We ran SevenNet-0 (machine-learned potential) on O6SnSr2Ti (space group P4/mmm) and found that its cell volume V (10 atoms) is 130.8 Å³ and its volume per atom is 13.08 Å³. When Cl4OW (space group P-1) is calculated with rVV10, the cell volume V is 284.7 Å³, the number of atoms in the cell is 12 and the volume per atom is 23.72 Å³. We ran r2SCAN meta-GGA on LaNiZr2 (space group P4/mmm) and found that its cell volume V (Z = 1) is 87.79 Å³ and its volume per atom is 21.95 Å³. We ran DFT (PBEsol) on CdMg3Te4 (space group Amm2) and found that its cell volume V is 563.2 Å³ and its number of atoms in the cell is 16.